First-principles data

1. BiSbSe₃ (space group Pnma): r²SCAN+rVV10 elastic stiffness constant C11 44.3 GPa, elastic stiffness constant C12 25.4 GPa, elastic stiffness constant C13 25.1 GPa, elastic stiffness constant C22 76.6 GPa, elastic stiffness constant C23 18.2 GPa, elastic stiffness constant C33 29.5 GPa
2. RhRuZrMg (space group F4̄3m): DFT-r2SCAN elastic stiffness constant C11 268 GPa, elastic stiffness constant C12 110 GPa, elastic stiffness constant C44 68.8 GPa
3. ZnNiMg (space group Imma): DFT-r2SCAN elastic stiffness constant C11 187 GPa, elastic stiffness constant C12 47.9 GPa, elastic stiffness constant C13 80.1 GPa, elastic stiffness constant C22 198 GPa, elastic stiffness constant C23 75.1 GPa, elastic stiffness constant C33 175 GPa
4. Hf2Rh3Zn (space group P-3m1): DFT-r2SCAN (remark: elastically unstable) elastic stiffness constant C11 252 GPa, elastic stiffness constant C12 191 GPa, elastic stiffness constant C13 142 GPa, elastic stiffness constant C33 299 GPa, elastic stiffness constant C44 0.2 GPa, elastic stiffness constant C14 55.6 GPa